First-principles data

HfNbMo2S8 [P-6m2] by r²SCAN+D3(BJ) -> cell volume 230.5 Å³, number of formula units Z 1, volume per atom 19.21 Å³
rhombohedral LaO6Sc3 [R3, no. 146] by MACE-MPA-0 (machine-learned potential) -> volume of the unit cell (hexagonal axes, 30 atoms) 390.0 Å³